Calculated properties

Ba6IrCu2 [Pnnm, orthorhombic]; DFT (r2SCAN); resistivity times mean free path along worst axis 58.4 ×10⁻¹⁶ Ω m²
Zr5Al [P-62m]; DFT (r2SCAN); resistivity times mean free path along worst axis 23.7 ×10⁻¹⁶ Ω m²
HfTa2Ir9 [P4/mmm, tetragonal]; DFT (r2SCAN); resistivity times mean free path along worst axis 14.8 ×10⁻¹⁶ Ω m²
Au2ZrGe [P4/mmm, tetragonal]; DFT (r2SCAN); resistivity times mean free path along worst axis 40.0 ×10⁻¹⁶ Ω m²
Sc3Mg3Ag2 [Pmmm, orthorhombic]; DFT (r2SCAN); resistivity times mean free path along worst axis 17.5 ×10⁻¹⁶ Ω m²
Pd6ZnSb [P4/mmm, tetragonal]; DFT (r2SCAN); resistivity times mean free path along worst axis 16.0 ×10⁻¹⁶ Ω m²
TaVPd6 [P4/mmm, tetragonal]; DFT (r2SCAN); resistivity times mean free path along worst axis 42.4 ×10⁻¹⁶ Ω m²
ThRu2Si2 [I4/mmm, tetragonal]; DFT (r2SCAN); resistivity times mean free path along worst axis 20.2 ×10⁻¹⁶ Ω m²
Cr3S4-type tricobalt tetraselenide; DFT (r2SCAN); resistivity times mean free path along worst axis 346 ×10⁻¹⁶ Ω m²
ScCu3Ga2 [P63/mmc, hexagonal]; DFT (r2SCAN); resistivity times mean free path along worst axis 41.0 ×10⁻¹⁶ Ω m²
Y6NiIr [Pmc21, orthorhombic]; DFT (r2SCAN); resistivity times mean free path along worst axis 55.1 ×10⁻¹⁶ Ω m²; spin polarisation of current 3 %
Y2PtSn4 [Amm2, orthorhombic]; DFT (r2SCAN); resistivity times mean free path along worst axis 50.4 ×10⁻¹⁶ Ω m²
Ca2Au3Ga4Al [P-4m2, tetragonal]; DFT (r2SCAN); resistivity times mean free path along worst axis 17.4 ×10⁻¹⁶ Ω m²
Ca3Ni3Al [Cmcm, orthorhombic]; DFT (r2SCAN); resistivity times mean free path along worst axis 36.5 ×10⁻¹⁶ Ω m²
La3Rh4As4 [Immm, orthorhombic]; DFT (r2SCAN); resistivity times mean free path along worst axis 47.4 ×10⁻¹⁶ Ω m²
Sc4GaSnN [Cmcm, orthorhombic]; DFT (r2SCAN); resistivity times mean free path along worst axis 196 ×10⁻¹⁶ Ω m²
Y3Ir [Pnma, orthorhombic]; DFT (r2SCAN); resistivity times mean free path along worst axis 34.2 ×10⁻¹⁶ Ω m²
Sr2GdO4 [Pbam, orthorhombic]; DFT (r2SCAN); resistivity times mean free path along worst axis 180 ×10⁻¹⁶ Ω m²; spin polarisation of current 100 %
TaNb4Mn5 [P4/mmm]; DFT (r2SCAN); resistivity times mean free path along worst axis 16.1 ×10⁻¹⁶ Ω m²
VRuRhGe [I-4m2]; DFT (r2SCAN); resistivity times mean free path along worst axis 30.2 ×10⁻¹⁶ Ω m²; spin polarisation of current -11 %
La2Cu4GaSi3 [P-4m2, tetragonal]; DFT (r2SCAN); resistivity times mean free path along worst axis 24.1 ×10⁻¹⁶ Ω m²
Sr2Ag4SnGe3 [P-4m2, tetragonal]; DFT (r2SCAN); resistivity times mean free path along worst axis 20.3 ×10⁻¹⁶ Ω m²
Fe2As3S [Pm, monoclinic]; DFT (r2SCAN); resistivity times mean free path along worst axis 146 ×10⁻¹⁶ Ω m²; spin polarisation of current -1 %
Pd4PtCu3 [Immm]; DFT (r2SCAN); resistivity times mean free path along worst axis 17.3 ×10⁻¹⁶ Ω m²